Calculated properties

Zr2V3Rh (space group R-3m) by r²SCAN => CIELAB lightness 83, redness (a*) 0.00, CIE b* 7, CIELAB chroma 7
Sc2MgZn2 (space group P4/mbm) by r²SCAN => CIELAB lightness 84, redness (a*) -8, CIE b* 12, CIELAB chroma 15